formula	space group	system	method	remark	result
ZrAg2	I4/mmm	-	HSE06	-	lowest zone-centre optic mode frequency (negative when imaginary) 134.5 cm-1
In3PAs2	I-4m2	-	PBEsol	-	lowest zone-centre optic mode frequency (negative when imaginary) 48.58 cm-1; direction-averaged lattice contribution to the thermal conductivity at 300 K 25.84 W/(m·K); 300 K lattice thermal conductivity (LTC) transverse to the c axis 27.36 W/(m·K); lattice thermal conductivity κ_L along c at 300 K 22.80 W/(m·K); average lattice thermal conductivity of the isotopically pure crystal at 300 K 25.90 W/(m·K)
Al4CoRu2	R-3m	uniaxial [11-20] strain of +1%	PBEsol	-	lowest zone-centre optic mode frequency (negative when imaginary) 99.88 cm-1
Sr2AgO2Cl	R-3m	-	r2SCAN	-	lowest zone-centre optic mode frequency (negative when imaginary) 54.75 cm-1; direction-averaged lattice contribution to the thermal conductivity at 300 K 4.613 W/(m·K); 300 K lattice thermal conductivity (LTC) transverse to the c axis 4.979 W/(m·K); lattice thermal conductivity κ_L along c at 300 K 3.881 W/(m·K); average lattice thermal conductivity of the isotopically pure crystal at 300 K 4.672 W/(m·K)
CoYLa	Immm	-	r2SCAN	-	lowest zone-centre optic mode frequency (negative when imaginary) 54.82 cm-1
MgRuO4	Pnc2	-	r2SCAN	-	lowest zone-centre optic mode frequency (negative when imaginary) 118.7 cm-1
Ag5Sc	P4/mmm	-	HSE06	-	lowest zone-centre optic mode frequency (negative when imaginary) 76.91 cm-1
SnCo4Ag	F-43m	-	HSE06	doubtful	lowest zone-centre optic mode frequency (negative when imaginary) -286.6 cm-1
Zr4TiGa	P4/mmm	-	HSE06	-	lowest zone-centre optic mode frequency (negative when imaginary) 76.50 cm-1
Hf3C2N	P-3m1	-	MACE-MPA-0 (machine-learned potential)	-	lowest zone-centre optic mode frequency (negative when imaginary) 91.49 cm-1
RhAg2RbF6	R-3	(11-20) plane strained biaxially by +1.6%	PBEsol	-	lowest zone-centre optic mode frequency (negative when imaginary) 57.77 cm-1; average high-frequency dielectric constant 3.172; polarization-averaged long-wavelength refractive index 1.781
TlRbCs2Cl4	I4/mmm	+2% strain along [001], no Poisson relaxation	HSE06	-	lowest zone-centre optic mode frequency (negative when imaginary) -50.02 cm-1